Calculated properties

Compound, Symmetry, System, Theory, Result
La2Pd3Ag, Pnma, -, DFT-r2SCAN, ΔE_hull 32 meV/atom; atomisation energy per atom 4.55 eV per atom; density of states at the Fermi level 0.54 per eV per atom; Sommerfeld parameter γ from the bare DOS at EF 7.62 mJ/(mol K²); mass per unit volume 8.85 g/cm³
NbCuAuZn, P4mm, -, DFT-r2SCAN, ΔE_hull 67 meV/atom; atomisation energy per atom 3.92 eV per atom; density of states at the Fermi level 0.66 per eV per atom; Sommerfeld parameter γ from the bare DOS at EF 6.20 mJ/(mol K²); mass per unit volume 11.56 g/cm³; formation energy with SOC -0.128 eV per atom
NbCoAs, Pnma, "(010) surface, 5.6 Å film", PBEsol+DMFT, coefficient of the T-linear term in the electronic heat capacity 9.096 mJ/(mol K²)
TaNbRu, P3m1, -, DFT-r2SCAN, ΔE_hull 0.0 meV/atom; atomisation energy per atom 7.24 eV per atom; density of states at the Fermi level 0.36 per eV per atom; Sommerfeld parameter γ from the bare DOS at EF 2.55 mJ/(mol K²); mass per unit volume 12.74 g/cm³; formation energy with SOC -0.353 eV per atom
PtNi5, P-62m, -, PBEsol+DMFT, coefficient of the T-linear term in the electronic heat capacity 99.72 mJ/(mol K²)
Zr2AsSe6, C2/m, -, r²SCAN+rVV10, ΔE_hull 108 meV/atom; atomisation energy per atom 4.47 eV per atom; density of states at the Fermi level 0.44 per eV per atom; Sommerfeld parameter γ from the bare DOS at EF 9.27 mJ/(mol K²); mass per unit volume 5.31 g/cm³
Mg3Ag4Ga4, C2/m, -, DFT-r2SCAN, ΔE_hull 23 meV/atom; atomisation energy per atom 2.65 eV per atom; density of states at the Fermi level 0.31 per eV per atom; Sommerfeld parameter γ from the bare DOS at EF 7.9 mJ/(mol K²); mass per unit volume 6.65 g/cm³
CrMn2As4, C2/m, -, DFT-r2SCAN, ΔE_hull 81 meV/atom; atomisation energy per atom 3.36 eV per atom; density of states at the Fermi level 0.31 per eV per atom; Sommerfeld parameter γ from the bare DOS at EF 5.11 mJ/(mol K²); mass per unit volume 6.04 g/cm³
Cr2B3, Cmcm, -, PBEsol+DMFT at 600 K with a fixed double counting, magnetic-ion share of the DMFT DOS at the gap edge where that share is smaller (0 if gapless or if a wide band sets the gap) 0.00 %; electronic heat capacity coefficient by DMFT 14.90 mJ/(mol K²)
GaCr3VTe8, R3m, -, r²SCAN+rVV10, isochoric molar heat capacity at 50 K 129 J/(mol K); isochoric molar heat capacity at 100 K 233 J/(mol K); isochoric molar heat capacity at 200 K 295 J/(mol K); isochoric molar heat capacity at 298 K 311 J/(mol K); isochoric molar heat capacity at 600 K 321 J/(mol K); isochoric molar heat capacity at 1000 K 322 J/(mol K)
HfTiAg2, P21/m, 2/2 superlattice, PBEsol+DMFT, coefficient of the T-linear term in the electronic heat capacity 3.896 mJ/(mol K²)
CaAu2F8, I422, -, DFT-r2SCAN, isochoric molar heat capacity at 50 K 59 J/(mol K); isochoric molar heat capacity at 100 K 125 J/(mol K); isochoric molar heat capacity at 200 K 197 J/(mol K); isochoric molar heat capacity at 298 K 230 J/(mol K); isochoric molar heat capacity at 600 K 261 J/(mol K); isochoric molar heat capacity at 1000 K 270 J/(mol K)